Q: What does MGGAC give for TiMn<sub>2</sub>Ga (Fm-3m) (-2.4% biaxial strain in the (001) plane) (remark: doubtful)?
A: The density of states within about 0.2 eV of the Fermi level is 0.711 states/eV per atom, the mean Fermi velocity is 4.089 10⁵ m/s, the spin polarisation near the Fermi level is -29.78 % and the largest spin moment on one atom is 3.322 μB.

Task: estimate the DFT (PBEsol) result for TiMoPd (P4/nmm).
Answer: density of states within about 0.2 eV of the Fermi level 0.650 states/eV per atom, shear modulus (Hill average) 83.61 GPa, Young's modulus (Hill average) 220.1 GPa, elastic constant C11 309.9 GPa, elastic constant C12 154.6 GPa and elastic constant C13 151.2 GPa

Q: What does r2SCAN+D3(BJ) give for osbornite (TiN) (+0.5% biaxial strain in the (001) plane)?
A: The density of states within about 0.2 eV of the Fermi level is 0.402 states/eV per atom, the mean Fermi velocity is 7.342 10⁵ m/s, the Drude plasma energy (mean over directions) is 7.883 eV, the Drude plasma energy (in the basal plane) is 7.855 eV, the Drude plasma energy (along c) is 7.937 eV and the resistivity times mean free path, ρλ (mean over directions) is 6.024 10⁻¹⁶ Ω m².
Experimentally, unstrained TiN (Fm-3m) has a plasma energy of 7 eV.

Q: What does WC give for Co<sub>4</sub>Si (I4/m)?
A: The density of states within about 0.2 eV of the Fermi level is 1.326 states/eV per atom, the spin polarisation near the Fermi level is -55.37 % and the largest spin moment on one atom is 1.205 μB.

Q: What does DFT (PBEsol) give for CePtSi (I4<sub>1</sub>md) (at 1.5 GPa)?
A: The density of states within about 0.2 eV of the Fermi level is 1.619 states/eV per atom.

Q: What does HSE06 hybrid DFT give for the (001) surface of TiNi<sub>2</sub>Cu (Pmmn) (4.4 Å film)?
A: The density of states within about 0.2 eV of the Fermi level is 0.609 states/eV per atom.

Q: What does rev-vdW-DF2 give for SiP (P6<sub>3</sub>/mmc)?
A: The density of states within about 0.2 eV of the Fermi level is 0.208 states/eV per atom, the mean Fermi velocity is 10.09 10⁵ m/s and the energy relative to the R-3m structure is 205.3 meV/atom.

Task: estimate the MS-PBEl result for Sc<sub>3</sub>Ni<sub>2</sub>Zn (P4/mmm).
Answer: density of states within about 0.2 eV of the Fermi level 0.627 states/eV per atom

Task: estimate the SCAN result for BaNiO3-type BaTiSe<sub>3</sub> (remark: doubtful).
Answer: density of states within about 0.2 eV of the Fermi level 0.285 states/eV per atom

Q: What does OFR2 give for Ba<sub>2</sub>Pt (R-3m)?
A: The density of states within about 0.2 eV of the Fermi level is 0.543 states/eV per atom and the mean Fermi velocity is 4.306 10⁵ m/s.

Task: estimate the DFT (PBEsol) result for Pt2CuAl6 (P-3m1).
Answer: density of states within about 0.2 eV of the Fermi level 0.341 states/eV per atom

Task: estimate the r2SCAN+SOC result for the (100) surface of BaBi<sub>5</sub> (Immm) (7.6 Å film).
Answer: density of states within about 0.2 eV of the Fermi level 0.567 states/eV per atom

Task: estimate the DFT (PBEsol) result for ordered MnAl<sub>1.5</sub>Ga<sub>1.5</sub> (C222) (+2.4% biaxial strain in the (001) plane).
Answer: density of states within about 0.2 eV of the Fermi level 0.357 states/eV per atom, spin polarisation near the Fermi level 59.98 %, largest spin moment on one atom 2.088 μB and mean in-plane stress, positive in tension 5.029 GPa

Q: What does DFT (PBEsol) give for NbWGe (P-62m)?
A: The density of states within about 0.2 eV of the Fermi level is 0.398 states/eV per atom, the shear modulus (Hill average) is 104.3 GPa, the Young's modulus (Hill average) is 272.3 GPa, the elastic constant C11 is 368.4 GPa, the elastic constant C12 is 177.8 GPa and the elastic constant C13 is 176.8 GPa.

Task: estimate the DFT (PBEsol) result for 1T-ZrTe2 (P-3m1) (+2% uniaxial strain along [11-20], other dimensions held).
Answer: density of states within about 0.2 eV of the Fermi level 0.314 states/eV per atom and mean Fermi velocity 4.121 10⁵ m/s

Q: What does DFT-LDA give for RuPdAs (P4/nmm)?
A: The density of states within about 0.2 eV of the Fermi level is 1.192 states/eV per atom.

Task: estimate the HISS result for ordered Hf<sub>0.5</sub>Ti<sub>0.5</sub>Sn (P4/mmm) (on the lattice of HfTiAl2).
Answer: density of states within about 0.2 eV of the Fermi level 0.365 states/eV per atom and mean Fermi velocity 5.772 10⁵ m/s

Q: What does DFT-LDA give for TiRh<sub>2</sub>Al<sub>3</sub> (Pm)?
A: The density of states within about 0.2 eV of the Fermi level is 0.507 states/eV per atom.

Q: What does HISS give for the (100) surface of HfTaNb (I4mm) (6.7 Å film)?
A: The density of states within about 0.2 eV of the Fermi level is 0.889 states/eV per atom.

Q: What does HSE12 give for kotulskite (PdTe) (+3.38% shear strain between [0001] and [1-100])?
A: The density of states within about 0.2 eV of the Fermi level is 0.332 states/eV per atom and the mean Fermi velocity is 7.830 10⁵ m/s.

Task: estimate the r2SCAN+SOC result for Zr2NbPd (P4/mmm).
Answer: density of states within about 0.2 eV of the Fermi level 0.775 states/eV per atom and mean Fermi velocity 3.882 10⁵ m/s

Task: estimate the HSE06 hybrid DFT result for ordered Rb<sub>0.5</sub>Na<sub>0.5</sub>GaSi (P4mm) (on the lattice of RbNaAl2Si2) (remark: doubtful).
Answer: density of states within about 0.2 eV of the Fermi level 0.075 states/eV per atom

Task: estimate the BEEF-vdW result for LaRhNiSnSb (P4/nmm) (-3% biaxial strain in the (100) plane).
Answer: density of states within about 0.2 eV of the Fermi level 0.707 states/eV per atom, energy relative to the unstrained cell 22.83 meV/atom and mean in-plane stress, positive in tension -5.942 GPa

Task: estimate the WC result for SrCuPb (P63/mmc) (on the lattice of SrCuGe).
Answer: density of states within about 0.2 eV of the Fermi level 0.614 states/eV per atom

Q: What does HSE06 hybrid DFT give for AuCu6Si (P-6m2) (remark: doubtful)?
A: The density of states within about 0.2 eV of the Fermi level is 0.249 states/eV per atom.

Q: What does r2SCAN meta-GGA give for TaFePtPd (I-4m2)?
A: The density of states within about 0.2 eV of the Fermi level is 0.692 states/eV per atom, the mean Fermi velocity is 2.976 10⁵ m/s, the spin polarisation near the Fermi level is -55.42 % and the largest spin moment on one atom is 2.613 μB.

Q: What does AM05 give for B20 NiSi (-1.2% uniaxial strain along [111])?
A: The density of states within about 0.2 eV of the Fermi level is 0.326 states/eV per atom, the energy relative to the unstrained cell is 1.082 meV/atom and the uniaxial stress, positive in tension is -2.447 GPa.

Task: estimate the optB88-vdW result for Pd<sub>5</sub>Cd (P4/mmm).
Answer: density of states within about 0.2 eV of the Fermi level 1.338 states/eV per atom

Task: estimate the r2SCAN meta-GGA result for RhCo4Ga5 (P4/mmm).
Answer: density of states within about 0.2 eV of the Fermi level 0.406 states/eV per atom and largest spin moment on one atom 0.661 μB

Q: What does DFT (PBEsol) give for LiSrZnF6 (P312) (+1.5% biaxial strain in the (0001) plane, other dimensions held)?
A: The density of states within about 0.2 eV of the Fermi level is 1.069 states/eV per atom, the energy relative to the unstrained cell is 2.327 meV/atom and the mean in-plane stress, positive in tension is 1.741 GPa.

Task: estimate the HSE06 hybrid DFT result for CoGeN<sub>2</sub> (P6<sub>3</sub>/mmc).
Answer: density of states within about 0.2 eV of the Fermi level 0.408 states/eV per atom, shear modulus (Hill average) 72.69 GPa, Young's modulus (Hill average) 195.9 GPa, elastic constant C11 232.7 GPa, elastic constant C12 154.0 GPa and elastic constant C13 180.9 GPa

Task: estimate the LDA (VWN) result for TiVZn<sub>4</sub> (P4/mmm).
Answer: density of states within about 0.2 eV of the Fermi level 0.574 states/eV per atom